DFT results

At the r2SCAN+rVV10 with HSE06 band edges level, O on P's site in In7GaP8 (F-43m) (site 16e at 0.88 0.88 0.88, in the growth that favours it most) shows a formation energy in the +1 charge state with the Fermi level at the valence band maximum of 0.54 eV and a formation energy in the 0 charge state with the Fermi level at the valence band maximum of 1.67 eV.

At the r²SCAN level, Zr₂MnFe₃ (No. 194) shows a volume scaling exponent of the magnetic moment of 1.18 and an inverse volume compressibility of 127 GPa.

According to r²SCAN, Ag4Mo5O17 (P-1) has a net magnetization of 0.00 μ_B/atom.

At the r2SCAN+U shifted to the HSE06 gap level, Ca2CrF6 (P21/c) shows a refractive index for 589 nm light polarised parallel to the b-axis of 1.41, an index of refraction at 589 nm almost perpendicular to the ab-plane of 1.42 and a refractive index at 589 nm in a direction 6° from the a axis of 1.43.

At the r2SCAN+rVV10 level, C₁₀H₁₂Cl₂N₂ (No. 14) shows a calculated direct band gap of 2.96 eV.

At the HSE level, Ba₂P₇Br (No. 11) shows a calculated energy band gap of 2.17 eV.

According to r2SCAN+rVV10, amorphous B45C37H18 at 2.397 g/cm³ (remark: a learned potential made the glass) has a tensile modulus of 325.014 GPa, an average number of nearest neighbors per atom of 4.475, an avg. bond length of 1.645 Å, an E_form of 0.306 eV per atom and a pressure of 10.749 GPa.

According to r²SCAN, a (211)-oriented bcc W surface has a WF of 4.35 eV. When it is measured, the work function is 4.5 eV ((211) face, photoelectric).

According to r2SCAN with spin–orbit coupling, free holes in CaRhF₅ (No. 15) (remark: The undoped crystal's own electrons and holes change the coefficient by 10 μV/K or more up to 10¹⁹ per cm³ at 900 K, and the second set's often at heavier doping and lower temperature too. Those values, of which some even have their sign reversed, hang on the gap, and on giving electrons and holes the same relaxation time. r2SCAN usually makes a gap too narrow. HSE06 gives these bands a gap of 3.11 eV; The holes are so heavy that they may hop rather than move in bands, which the calculation assumes) has a thermoelectric power (TEP) at 600 K with doping of 1e+18 per cubic centimetre of 810 uV/K, a thermoelectric power (TEP) at 600 K with doping of 1e+19 per cubic centimetre of 612 uV/K, a thermoelectric power (TEP) at 600 K with doping of 1e+20 per cubic centimetre of 414 uV/K and a thermoelectric power (TEP) at 600 K with doping of 1e+21 per cubic centimetre of 213 uV/K.

According to r2SCAN+rVV10, Tl₂YGaI₆ (No. 146) has a volume of 42.4 A^3/atom.

At the GW (G0W0 from HSE06) level, Mg₂SnGeS₆ (No. 146) shows a calculated E_g^dir of 2.643 eV.

According to PBE0, LiBaB₉O₁₅ (No. 167) has a formation energy per atom of -2.65 eV per atom.

At the r2SCAN+rVV10 level, CaSn₂P₂ (No. 166) shows a CIELAB lightness of 72, a colour parameter a* of 2, a yellowness (b*) of -6 and a C* value in CIELAB color space of 6.

At the r²SCAN level, V₂Cr₄Ge₃C₃ (No. 15) shows an average net Bader charge per V atom of 1.32 e, an average net Bader charge per Cr atom of 1.03 e, an average net Bader charge per Ge atom of -0.64 e and an average net Bader charge per C atom of -1.62 e.

At the PBEsol with spin–orbit coupling level, HfZr₂C₃ (No. 164) shows a phonon energy ħω below which 50% of the resistivity ρ(77 K) arises of 19 meV.

According to HSE06 with spin–orbit coupling, electrons in Ga7AlO12 (P-1) has a maximum S²σ/τ at 300 K of 2.2 ×10¹⁰ W/(m K² s), a maximum S²σ/τ at 600 K of 6.2 ×10¹⁰ W/(m K² s) and a maximum S²σ/τ at 900 K of 11 ×10¹⁰ W/(m K² s).

At the PET-OMat-S (machine-learned potential) level, Sn₂Te (No. 194) shows a volume of 31.2 A^3/atom.

At the r²SCAN level, RuP₃O₉ (No. 2) (at 300 K) shows a median free path of the heat carriers of 36 nm, a median v_g of heat-carrying phonons of 3.0 km s⁻¹ and a median τ of heat-carrying phonons of 11 ps.

At the HSE level, AlTiVO₆ (No. 102) shows a calculated direct band gap of 2.40 eV and a calculated E_g^SOC of 2.40 eV.

At the r²SCAN level, CaCeReH₆ (No. 216) shows a 1s orbital population per H atom (occupied states) of 1.2 and a centroid of the occupied H 1s PDOS (E_VBM = 0) of -4.87 eV.

According to r²SCAN, MgIn (Pmma) has an In-5s N(E_F) per eV per In atom of 0.11 and an In-5p N(E_F) per eV per In atom of 0.37.

According to r²SCAN, NaCa4(BO3)3 (Ama2) (remark: has imaginary modes) has a maximum imaginary frequency in the phonon spectrum (given as negative) of -42 cm⁻¹, a largest phonon frequency in the Brillouin zone of 1378 cm⁻¹ and a highest LO phonon frequency at Γ of 1378 cm⁻¹.

At the SOGGA level, Y-site La in Y₂Pt₂Bi (No. 127) (1 in 12) shows an average DOS within approximately ±0.4 eV of the Fermi level of 0.427 states/eV per atom.

At the r²SCAN level, Ba3Sn11 (Immm) shows an imaginary part of the dielectric constant due to interband transitions at 0.5 eV of 109, an imaginary part of the dielectric constant due to interband transitions at 0.75 eV of 58, an imaginary part of the dielectric constant due to interband transitions at 1 eV of 42, an imaginary part of the dielectric constant due to interband transitions at 1.25 eV of 34, an imaginary part of the dielectric constant due to interband transitions at 1.5 eV of 32 and an imaginary part of the dielectric constant due to interband transitions at 2 eV of 26.

According to HSE06 with spin–orbit coupling, the junction between Ge and AlGaAs (Al fraction 0.9375), pseudomorphic on GaAs(110) has a VBO (Ge − Al₀.₉₃₇₅Ga₀.₀₆₂₅As) of 1.206 eV, a calculated bandgap of Ge of 0.711 eV and a calculated bandgap of Al₀.₉₃₇₅Ga₀.₀₆₂₅As of 1.964 eV.

According to GGA-PBEsol, Cs2HfCl6 (Fm-3m) has a volume of 30.6 A^3/atom.

At the r²SCAN level, Ba2SrSi2 (P4/mbm) shows a volume of 35.4 A^3/atom.

At the r²SCAN level, Ni6GaSi (Fm-3m) shows a bulk modulus B_0 of 222 GPa.

According to HSE, Bi₃Sb₃Te₈ (No. 12) has a volume of 34.3 A^3/atom.

According to r2SCAN+rVV10, SrPbBr₄ (No. 12) has an electron m* (∥ b) of 0.30 m_e, an electron effective mass at 16° from the a axis of 0.95 m_e and an electron m* at 16° relative to the a–b plane normal of 3.6 m_e.

At the r²SCAN level, the (210) surface of Mg2TiIr5B2 (P4/mbm) (ending in Mg over Mg and TiIr3 and, on the other side, ending in Ir2B2 over Ir) shows a mean specific surface energy of 2.35 J/m2 and an average of the principal surface stresses (mean of both faces, tension positive) of 2.5 N/m.

According to GGA-PBEsol, a (110)-oriented Nb₂MoZn surface (No. 123) (4.6 Å film) has an E_surf of 2.33 J/m2.